DFT (r2SCAN) run on Mn2Co2NiPtAl2 (P-4m2) finished: field gradient Vzz (Mn) = 1.18 ×10²¹ V/m², field gradient's asymmetry (Mn) = 0.78, quadrupole coupling size (Mn) = 9.42 MHz, highest NQR line (Mn) = 2.58 MHz, field gradient Vzz (Ni) = -0.23 ×10²¹ V/m², field gradient's asymmetry (Ni) = 0.00
r2SCAN+rVV10 run on NaLiMnTe2 (P3m1) finished: field gradient Vzz (Na) = 0.032 ×10²¹ V/m², field gradient's asymmetry (Na) = 0.04, quadrupole coupling size (Na) = 0.080 MHz, highest NQR line (Na) = 0.040 MHz, field gradient Vzz (Li) = 0.069 ×10²¹ V/m², field gradient's asymmetry (Li) = 0.00